Q: What does r²SCAN+rVV10 give for tetragonal FeGa2Se4 in I-4, #82?
A: The unit cell volume is 334.9 Å³, the number of atoms in the cell is 14 and the volume per atom is 23.92 Å³.

Task: estimate the DFT-r2SCAN result for BaSiO3 in C2/c.
Answer: volume of the conventional unit cell 2054 Å³ and number of formula units Z 24

Q: What does Stillinger-Weber (force field) give for triclinic Cd3HgZnTe5 in P1, #1?
A: The unit cell volume (20 atoms) is 654.4 Å³ and the volume per atom is 32.72 Å³.

Task: estimate the PET-OMat-S (machine-learned potential) result for Ti2Fe4SnC in P4/mmm.
Answer: unit cell volume 95.10 Å³, number of atoms in the cell 8 and volume per atom 11.89 Å³

Q: What does BEEF-vdW give for hexagonal CoAl3 in P63/mmc, #194?
A: The unit cell volume (8 atoms) is 112.7 Å³ and the volume per atom is 14.09 Å³.

Task: estimate the HISS result for orthorhombic Cu3Mo13 in Amm2, #38.
Answer: unit cell volume (Z = 2) 473.7 Å³ and volume per atom 14.80 Å³

Task: estimate the DFT-r2SCAN result for tetragonal TaNbRuRh in I-4m2, #119.
Answer: conventional cell volume 125.8 Å³, number of atoms in the cell 8 and volume per atom 15.72 Å³

Task: estimate the EAM (force field) result for cubic Fe7Ni in Im-3m, #229.
Answer: unit cell volume (Z = 2) 183.0 Å³

Q: What does DFT-r2SCAN give for RbAlO2 in Fd-3m?
A: The cell volume V is 516.6 Å³ and the number of formula units Z is 8.

Task: estimate the B3LYP result for tetragonal calcium tungstate.
Answer: unit cell volume 325.2 Å³, number of formula units Z 4 and volume per atom 13.55 Å³

Q: What does DFT-r2SCAN give for orthorhombic lead dioxide in Pnma, #62?
A: The unit cell volume is 161.0 Å³ and the number of atoms in the cell is 12.

Task: estimate the DFT-r2SCAN result for tetragonal ThCo2B2 in I4/mmm, #139.
Answer: volume of the unit cell (Z = 2) 126.0 Å³ and volume per atom 12.60 Å³

Task: estimate the r²SCAN+rVV10 result for rhombohedral NaGaSn2Cl6 in R3, #146.
Answer: cell volume V (hexagonal axes, 30 atoms) 848.1 Å³

Q: What does DFT-r2SCAN give for monoclinic Pd9P in Cm, #8?
A: The conventional cell volume is 308.6 Å³ and the number of formula units Z is 2.

Task: estimate the DFT-r2SCAN result for orthorhombic Ta4Au in Fmmm, #69.
Answer: unit cell volume 356.4 Å³ and number of formula units Z 4

Task: estimate the DFT-PBEsol result for hexagonal Hf6Sn3C4 in P63/mmc, #194.
Answer: volume of the conventional unit cell (26 atoms) 421.5 Å³

Q: What does PBE+U give for orthorhombic FeBi6Ti4O18 in Fmm2, #42?
A: The unit cell volume is 1612 Å³ and the number of atoms in the cell is 116.

Task: estimate the DFT-r2SCAN result for Sc3In2Ga2N7 in R3m.
Answer: conventional cell volume (hexagonal axes, 42 atoms) 471.6 Å³

Q: What does DFT-r2SCAN give for tetragonal AcGa2Si2 in I4/mmm, #139?
A: The unit-cell volume is 209.0 Å³ and the number of atoms in the cell is 10.

Q: What does DFT-r2SCAN give for orthorhombic CdHg3S2TeSe in Amm2, #38?
A: The conventional cell volume is 466.2 Å³ and the number of formula units Z is 2.

Task: estimate the r²SCAN+rVV10 result for monoclinic Au2O3Se3S in P21/c, #14.
Answer: unit-cell volume (36 atoms) 709.2 Å³

Q: What does r²SCAN+rVV10 give for SrInI2Br in Cmcm?
A: The cell volume V is 786.6 Å³ and the number of formula units Z is 4.

Q: What does r²SCAN0 give for rhombohedral lithium hexafluoroaluminate in R3, #146?
A: The unit cell volume (hexagonal axes) is 269.7 Å³ and the number of atoms in the cell is 30.

Task: estimate the DFT-r2SCAN result for trigonal Ta2ZrWC2 in P3m1, #156.
Answer: unit cell volume 84.79 Å³ and number of formula units Z 1